1. NiIn3 (Pm-3m): DFT-PBE (remark: doubtful: it includes the strain energy of another functional's geometry) ΔE relative to Immm 252.3 meV/atom